DFT results

When the (111) orthorhombic SrRh₂Ga₂ surface (space group No. 70) (Sr-terminated, with Ga beneath) is calculated with r2SCAN meta-GGA, the workfunction is 3.14 eV.

When the (001) monoclinic ZrTe₂S surface (space group No. 11) is calculated with rev-vdW-DF2, the workfunction is 4.92 eV.

When the (001) triclinic Ca₈In₃ surface (space group No. 2) (terminated by a half layer of Ca, with Ca beneath) is calculated with r2SCAN meta-GGA, the workfunction is 2.40 eV.

When the (100) surface of LaRh2Sn4 (space group Pnma) (ending in La over Sn) is calculated with r2SCAN meta-GGA, the workfunction is 2.77 eV.

We ran r2SCAN meta-GGA on the (10-10) hexagonal Ca₃MnGa₃Ge₂ surface (space group No. 189) (18.1 Å thin film) and found that its workfunction is 2.91 eV.

We ran r2SCAN meta-GGA on the (101) surface of PdRhO4 (space group P2/m) and found that its workfunction is 6.99 eV.

When the (010) orthorhombic Ho₃FeB₇ surface (space group No. 63) (terminated by 2 B, with 2 Ho beneath) is calculated with r2SCAN meta-GGA, the workfunction is 3.62 eV.

When the (112) tetragonal HfAl₂Ge surface (space group No. 139) (HfAl₂Ge-terminated, with HfAl₂Ge beneath) is calculated with r2SCAN meta-GGA, the workfunction is 4.31 eV.

We ran r²SCAN+rVV10 on the (120) orthorhombic MnS₂ surface (space group No. 58) and found that its workfunction is 5.78 eV.

When the (101) tetragonal Cu₃Si surface (space group No. 139) (Cu-terminated, with Si beneath) is calculated with r2SCAN meta-GGA, the workfunction is 4.19 eV.

When the (011) surface of La2Cu2Al (space group Immm) is calculated with r2SCAN meta-GGA, the workfunction is 2.45 eV.

We ran r2SCAN meta-GGA on the (111) pentlandite-type Co₉Se₈ surface (Co-terminated, with Co and 4 Se beneath) and found that its workfunction is 3.81 eV.